With r2SCAN, we obtain for Al8Re4Y [I4/mmm, tetragonal] a volume of the unit cell (26 atoms) of 420.2 Å³ and a volume per atom of 16.16 Å³.

Calculations on B2CrW2 [Pnnm, orthorhombic] with PBE yield a unit cell volume (Z = 4) of 214.8 Å³.

With r2SCAN+rVV10, we obtain for LaSbY [I4/mmm, tetragonal] a volume of the unit cell of 373.7 Å³ and a number of formula units Z of 4.

Calculations on Co3Pd [Imm2, orthorhombic] with PBEsol yield a unit cell volume (8 atoms) of 93.09 Å³.

With PBE, we obtain for EuRb4Si2Te6 [C2, monoclinic] a unit cell volume (26 atoms) of 1055 Å³.

With r2SCAN+U, we obtain for Cl2F4MnRb2 [I4/mmm, tetragonal] a conventional cell volume of 360.2 Å³ and a number of atoms in the cell of 18.

With r2SCAN, we obtain for L12 GeMn3 a unit cell volume (4 atoms) of 54.15 Å³ and a volume per atom of 13.54 Å³.

With MACE-MPA-0 (machine-learned potential), we obtain for CoCuTa10 [C2/m, monoclinic] a unit cell volume (Z = 2) of 408.8 Å³.